## NH₄AlBP₂O₈(OH) in P2₁/c
r²SCAN results
hydrostatic pressure coefficient of the energy gap: 104 meV/GPa
calculated volumetric deformation potential of the energy gap: -4.64 eV
calculated slope of the minimum direct gap vs. ln(V/V0): -4.64 eV
B: 44.7 GPa

## NaSb2Te4 in R-3m
r2SCAN+rVV10 results
bulk modulus: 32 GPa

## WC(10-11) on GeS(100)
r2SCAN+rVV10 with HSE06 band edges results
remark: this method failed a lab check: a barrier's change between two metals on one substrate
n-SBH: 0.52 eV
p-SBH: 1.17 eV

## FrCa₂Ta₃O₁₀ in P4/mmm
r²SCAN results
5d orbital population per Ta atom (occupied states): 2.4
band center ε_5d − E_VBM of occupied Ta states: -3.73 eV
2p orbital population per O atom (occupied states): 5.0
band center ε_2p − E_VBM of occupied O states: -2.32 eV

## Ni2MnPtO8 in P2/m
r2SCAN+U results
Ni-projected spin moment magnitude from a calculation with spin-orbit coupling: 1.01 μ_B
Mn-projected spin moment magnitude from a calculation with spin-orbit coupling: 2.72 μ_B
Pt-projected spin moment magnitude from a calculation with spin-orbit coupling: 0.30 μ_B
O-projected spin moment magnitude from a calculation with spin-orbit coupling: 0.21 μ_B
total spin mag. moment incl. SO coupling: 3.07 μB per formula unit

## YMoC₂ in Pnma, (101) slab, top layer Y, then C and Y
r²SCAN results
work function Φ: 2.64 eV

## LiCu₅V₂O₈ in P-42m, (001) slab
r2SCAN+U+rVV10 results
remark: may be polar
surface energy σ: 1.63 J/m2

## HgSiF₆ in R-3
G0W0@r2SCAN (with r2SCAN's spin-orbit coupling added) results
calculated minimum direct band gap (G0W0+SOC): 7.41 eV
calculated difference between the direct and fundamental band gaps (G0W0+SOC): 0.28 eV

## Ba₂Sr₆Ir in Fm-3m
r²SCAN results
electric field gradient Vzz at Ba: 0.00 ×10²¹ V/m²
electric field gradient Vzz at Sr: -3.86 ×10²¹ V/m²
(Vxx − Vyy)/Vzz at the Sr site: 0.00
absolute value of the nuclear quadrupole coupling constant of strontium: 28.5 MHz
highest zero-field quadrupole resonance frequency of the Sr nuclei: 4.75 MHz
electric field gradient Vzz at Ir: 0.00 ×10²¹ V/m²

## Mn₂FeAl in Imm2
r²SCAN results
shear modulus G: 77 GPa
Young's modulus of elasticity: 186 GPa

## TlCa₂PuCl₈ in P2/m
r2SCAN+U results
E_hull: 58 meV atom⁻¹
crystal density: 3.65 g/cm³

## Mo₃Cr in Cmmm
r²SCAN results
hyperbolic bandwidth: 0.00 eV
mean interband ε″ (800–2500 nm): 58

## Li6UO6 in R-3m, holes
r2SCAN + SOC results
maximum S²σ/τ at 300 K for abs(S) ≥ 100 μV/K: 6.8 ×10¹⁰ W/(m K² s)

## Ti3Ni2IrAl3 in P-62m
r²SCAN results
density of states at the Fermi level: 0.39 per eV per atom

## Rb₂KOBr in P4/mmm
r2SCAN+rVV10 results
calculated VBM–CBM gap: 0.89 eV

## V₂WI₁₂ in C2/m
r2SCAN+U+rVV10 results
dNN(V–I): 2.71 angstrom
dNN(W–I): 2.74 angstrom